Calculated properties

compound, space group, theory, result
AlZn2Ca8, "Immm, orthorhombic", DFT (r2SCAN), volume of the unit cell 694.8 Å³; number of atoms in the cell 22; volume per atom 31.58 Å³
CoIrNiSi6, P3m1, DFT (PBEsol), cell volume V (Z = 1) 122.1 Å³